DFT results

We ran GGA-PBEsol on Gd2YZn6Al6 (space group Fmmm) and found that its unit cell volume is 1079 Å³ and its number of atoms in the cell is 60.
We ran r2SCAN+D3(BJ)-ATM+SOC on In5GaAs2Bi4 (space group C2) and found that its unit cell volume is 803.0 Å³ and its number of formula units Z is 2.
We ran r²SCAN on ScHfZr2N4 (space group R-3m) and found that its unit cell volume (hexagonal axes, 24 atoms) is 282.5 Å³ and its volume per atom is 11.77 Å³.
When Ti2Cu3Si (space group #194) is calculated with GGA-PBEsol, the unit cell volume is 156.5 Å³ and the number of formula units Z is 2.
We ran SevenNet-0 (machine-learned potential) on Al4Sb3As (space group #215) and found that its unit cell volume is 226.8 Å³ and its number of formula units Z is 1.
We ran HSE on SrBiNiTaO6 (space group #7) and found that its unit cell volume is 255.4 Å³ and its number of formula units Z is 2.
We ran HSE on Sr3AlO (space group #221) and found that its unit cell volume is 139.2 Å³, its number of atoms in the cell is 5 and its volume per atom is 27.83 Å³.
When Fe2Bi3SbF16 (space group #8) is calculated with GGA-PBEsol, the unit cell volume (Z = 2) is 634.5 Å³ and the volume per atom is 14.42 Å³.
We ran BLYP on Sc2RuIn (space group #123) and found that its unit cell volume (4 atoms) is 82.32 Å³.
When Ni2AuAl (space group P4/mmm) is calculated with r²SCAN, the unit cell volume (Z = 1) is 51.19 Å³.
When Ba6Pt2NBr3 (space group #12) is calculated with r2SCAN+rVV10, the unit cell volume (24 atoms) is 792.0 Å³.
When Nb2SSeTe2 (space group #156) is calculated with rVV10, the unit cell volume is 299.4 Å³ and the number of formula units Z is 2.
We ran r²SCAN on MgSe (space group I-43m) and found that its unit cell volume (16 atoms) is 525.7 Å³.
When BaMg2AuZn (space group #107) is calculated with PET-MAD-S 1.6 (machine-learned potential), the unit cell volume (Z = 2) is 255.9 Å³ and the volume per atom is 25.59 Å³.
We ran r2SCAN+rVV10 on RuO2 (space group #205) and found that its unit cell volume (12 atoms) is 113.0 Å³.
When CsCl-type IrAl is calculated with LAK, the unit cell volume is 27.05 Å³ and the number of atoms in the cell is 2.
When Sr2BC2N2(CN) (space group #1) is calculated with r²SCAN, the unit cell volume is 156.5 Å³ and the number of atoms in the cell is 9.
When Cu2GaAlS4 (space group #82) is calculated with HSE06+D3, the unit cell volume is 289.3 Å³, the number of formula units Z is 2 and the volume per atom is 18.08 Å³.
When Fe2Ga2Ge (space group P-3m1) is calculated with r²SCAN (remark: not the ground state), the unit cell volume (5 atoms) is 74.31 Å³.
We ran r²SCAN on Y2Al5In (space group #139) and found that its unit cell volume is 320.2 Å³, its number of formula units Z is 2 and its volume per atom is 20.01 Å³.
We ran HISS on LaCo3Pd2 (space group Cmmm) and found that its unit cell volume is 211.9 Å³ and its number of atoms in the cell is 12.
We ran rev-vdW-DF2 on Sr2YH7 (space group #71) and found that its unit cell volume is 256.6 Å³ and its number of formula units Z is 2.
We ran vdW-DF2 on Y2LuAlO (space group #123) and found that its unit cell volume is 110.0 Å³ and its number of formula units Z is 1.
When ZrAu2Al (space group #194) is calculated with r²SCAN, the unit cell volume (8 atoms) is 147.8 Å³ and the volume per atom is 18.47 Å³.